Computed values

## Hf2PbC MAX phase, (0001) surface
DFT (r2SCAN) results
remark: on the Hf side of (0001), with the saddle 0.67 eV below the gas
E_a(H2O(g) dissociative adsorption, r2SCAN): 0.00 eV